Calculations on an Er dopant on a Ga site (Er<sub>Ga</sub>) in Ga<sub>2</sub>O<sub>3</sub> in #60 (optimal growth conditions for forming the defect) with r²SCAN with HSE06 band edges (remark: further charges may be stable) yield a formation energy with Fermi level in mid gap of 1.73 eV.